Calculated properties

r²SCAN predicts that Ba2AgGe2Si [Fmmm] has an absorption of a small sphere in water (400 to 700 nm) of 13 μm²/μm³ and an absorption of a small sphere in water (700 to 1350 nm) of 5.3 μm²/μm³.

r²SCAN gives Ta4Nb2W3 [P-3m1] an absorption of a small sphere in water (400 to 700 nm) of 13 μm²/μm³ and an absorption of a small sphere in water (700 to 1350 nm) of 5.6 μm²/μm³.

r²SCAN gives Sc2HfSi2 [P4/mbm] an absorption of a small sphere in water (400 to 700 nm) of 16 μm²/μm³ and an absorption of a small sphere in water (700 to 1350 nm) of 8.0 μm²/μm³.

r²SCAN gives Sr2ZrIrO6 [I4/m] an absorption of a small sphere in water (400 to 700 nm) of 1.5 μm²/μm³ and an absorption of a small sphere in water (700 to 1350 nm) of 1.2 μm²/μm³.

r2SCAN+rVV10 predicts that Sn3Sb2Se6 [P-3] has an absorption of a small sphere in water (400 to 700 nm) of 7.4 μm²/μm³ and an absorption of a small sphere in water (700 to 1350 nm) of 1.6 μm²/μm³.

r²SCAN gives DyAgSn [P6_3mc] an absorption of a small sphere in water (400 to 700 nm) of 13 μm²/μm³ and an absorption of a small sphere in water (700 to 1350 nm) of 2.7 μm²/μm³.

r²SCAN predicts that CeCu2Ge2 [I4/mmm] has an absorption of a small sphere in water (400 to 700 nm) of 16 μm²/μm³ and an absorption of a small sphere in water (700 to 1350 nm) of 5.5 μm²/μm³.